According to r²SCAN, Be3 N3 Nb1 (P6₃/mmc, hexagonal) has a net moment of 0.00 μB/formula unit.

According to r²SCAN+U, Li3Ag2FeCl8 (P-3m1) has a net moment of 0.00 μB/formula unit.

According to HSE06, Be1 O1 (F4̄3m, cubic) has a net moment of 0.00 μB/formula unit.

At the r²SCANh level, BaSeO4 (Pnma) shows a net moment of 0.00 μB/formula unit.

At the r²SCAN+D4 level, As2 Cd1 (P3̄m1, trigonal) shows a net moment of 0.00 μB/formula unit.

At the PBEsol level, Al2 Ru1 (I4/mmm, tetragonal) shows a net moment of 0.00 μB/formula unit.

According to r²SCAN, O8 Rh1 V3 Zn2 (R3̄m, rhombohedral) has a net moment of 0.00 μB/formula unit.

At the LDA level, half-Heusler ErNiBi (remark: other calculations of this phase find no net moment) shows a net moment of 2.88 μB/formula unit.

According to LDA, Fe3 Ga1 O6 (R3, rhombohedral) has a net moment of 5.0 μB/formula unit.

According to HSE06+D3, Cl1 Ga1 Se1 (Pnnm, orthorhombic) has a net moment of 0.00 μB/formula unit.

According to r²SCAN, As1 Na1 Te2 Zr2 (P3̄m1, trigonal) has a net moment of 0.00 μB/formula unit.

At the r²SCAN level, Si1 W2 (I4/mcm, tetragonal) shows a net moment of 0.00 μB/formula unit.